compound, symmetry, theory, result
SnSi5C6, "C2, monoclinic", PET-OMat-S (machine-learned potential), cell volume V 271.7 Å³; number of atoms in the cell 24
SnSi3, "P3m1, trigonal", r2SCAN, cell volume V 93.80 Å³; number of formula units Z 1; volume per atom 23.45 Å³